DFT results

1. Zr4AgAu3Zn8 (Imm2): PET-OMAD-S (machine-learned potential) cell volume V 527.0 Å³, number of atoms in the cell 32
2. KMn₄As₃ (No. 123): DFT (r2SCAN) unit cell volume (Z = 1) 179.0 Å³, volume per atom 22.37 Å³
3. Cu₈Co (No. 139): PET-OMat-S (machine-learned potential) cell volume V 210.4 Å³, number of formula units Z 2, volume per atom 11.69 Å³
4. Ba₄Hf₂ZrTiS₁₂ (No. 107): SevenNet-l3i5 (machine-learned potential) cell volume V 990.0 Å³, number of atoms in the cell 40
5. MnNiFe₆Co₆ (No. 38): DFT (r2SCAN) unit cell volume (28 atoms) 321.8 Å³
6. LiPt₃ (No. 221): DFT (r2SCAN) conventional cell volume 57.08 Å³, number of formula units Z 1, volume per atom 14.27 Å³
7. rock-salt HfN (No. 225): DFT (r2SCAN) unit cell volume 92.67 Å³, number of atoms in the cell 8, volume per atom 11.58 Å³
8. Nb₅GaSn₂ (No. 140): DFT (r2SCAN) unit cell volume (32 atoms) 587.2 Å³
9. SrMo₂(PO₄)₃ (No. 2): r²SCAN+U unit-cell volume (Z = 2) 492.8 Å³, volume per atom 13.69 Å³
10. Sc2Se (P4/nmm): hybrid DFT (HSE06) cell volume V 132.0 Å³, number of atoms in the cell 6, volume per atom 22.00 Å³
11. AgSn₂Bi (No. 63): PET-OMat-S (machine-learned potential) unit cell volume 425.4 Å³, number of formula units Z 4, volume per atom 26.59 Å³
12. Mg₃WO₆ (No. 14): hybrid DFT (HSE06) unit-cell volume 203.8 Å³, number of formula units Z 2
13. cubic BaSnO₃: DFT (PBE) conventional cell volume 75.25 Å³, number of formula units Z 1, volume per atom 15.05 Å³
14. KOF (No. 107): r²SCAN+rVV10 cell volume V 96.36 Å³, number of atoms in the cell 6
15. Nb₅AlSn₂ (No. 140): DFT (r2SCAN) unit cell volume (Z = 4) 591.0 Å³, volume per atom 18.47 Å³
16. WMo3S6Se2 (Cm): r²SCAN+D3(BJ) unit cell volume (24 atoms) 444.9 Å³
17. AlAs: optB86b-vdW cell volume V (Z = 4) 186.1 Å³
18. GdThTl (No. 194): DFT (PBE) volume of the conventional unit cell 181.9 Å³, number of atoms in the cell 6
19. Ti₈TaWCo₆ (No. 139): EAM (force field) cell volume V 481.3 Å³, number of atoms in the cell 32
20. Cd₂AlIn₃S₈ (No. 166): MACE-MPA-0+D3(BJ) (machine-learned potential) conventional cell volume (hexagonal axes) 921.2 Å³, number of atoms in the cell 42, volume per atom 21.93 Å³
21. La₂IrSi₃ (No. 69): DFT (r2SCAN) volume of the conventional unit cell 1047 Å³, number of atoms in the cell 48
22. hcp Ba: RPBE volume of the unit cell 115.7 Å³, number of atoms in the cell 2
23. La₂RhCu (No. 11): DFT (r2SCAN) unit cell volume (8 atoms) 194.8 Å³
24. Cd₃S₂Se (No. 156): PET-OMat-S (machine-learned potential) volume of the conventional unit cell 164.2 Å³, number of atoms in the cell 6
25. CdSb (No. 216): DFT (PBE) volume of the unit cell 279.8 Å³, number of formula units Z 4, volume per atom 34.98 Å³
26. LaCu₃Sb₂ (No. 129): r²SCAN+rVV10 volume of the conventional unit cell (Z = 2) 243.4 Å³
27. 1T-NiTe₂ (No. 164): DFT (LDA) conventional cell volume 65.45 Å³, number of atoms in the cell 3
28. GaAl₄As₅ (No. 160): SevenNet-l3i5 (machine-learned potential) conventional cell volume (hexagonal axes) 709.6 Å³, number of formula units Z 3
29. Cd3Zn3S2Te4 (Pm): PET-OMat-S+D3(BJ) (machine-learned potential) unit cell volume 336.9 Å³, number of formula units Z 1, volume per atom 28.08 Å³
30. Sn₂SSe₃ (No. 6): PBE+D3(BJ) volume of the conventional unit cell 148.9 Å³, number of formula units Z 1, volume per atom 24.81 Å³
31. SrSnC (No. 64): DFT (r2SCAN) cell volume 3102 Å³, number of formula units Z 40
32. NaMoF₄ (No. 13): DFT (r2SCAN) unit cell volume (12 atoms) 164.8 Å³